Calculated properties

ζ-dimanganese nitride (Pbcn, no. 60) was studied in DFT (r2SCAN), where its unit cell volume (Z = 4) equals 133.1 Å³.
Within DFT (r2SCAN), Zr6GaBi2 (P-62m, no. 189) is found to have a unit cell volume of 205.7 Å³ and a number of atoms in the cell of 9.
UTcC2 (Pnma, no. 62) was studied in DFT (r2SCAN), where its cell volume (Z = 4) equals 197.1 Å³.
Within DFT (r2SCAN), ordered Hg0.5Zn0.5S0.75Te0.25 (P3m1, no. 156) is found to have a cell volume of 197.9 Å³ and a number of atoms in the cell of 8.
Within DFT (PBEsol), Ti3Au2NiGaAl2 (Amm2, no. 38) is found to have a volume of the conventional unit cell (Z = 2) of 275.7 Å³ and a volume per atom of 15.32 Å³.
Within r²SCAN-L, NbRuPtAl (I-4m2, no. 119) is found to have a cell volume (8 atoms) of 122.2 Å³.
Within revPBE+D3(BJ), AgTeSe2 (I4/mmm, no. 139) is found to have a volume of the unit cell (8 atoms) of 180.3 Å³.
Sn3GeSi2 (Imm2, no. 44) was studied in RPBE, where its unit cell volume equals 351.3 Å³ and its number of atoms in the cell equals 12.
ordered BeGe0.5Si0.5AsP (P1, no. 1) was studied in SCAN, where its unit cell volume equals 145.1 Å³, its number of atoms in the cell equals 8 and its volume per atom equals 18.14 Å³.
Within DFT (PBE), NdScO3 (Pnma) is found to have a volume of the unit cell of 264.2 Å³ and a number of atoms in the cell of 20.
Within r²SCAN+rVV10, ordered Mg0.5Cd0.5Te0.5Se0.5 (R3m, no. 160) is found to have a cell volume (hexagonal axes, 12 atoms) of 364.6 Å³.
Within DFT (PBEsol), Ga2S5 (I4/m, no. 87) is found to have a unit cell volume (14 atoms) of 284.1 Å³.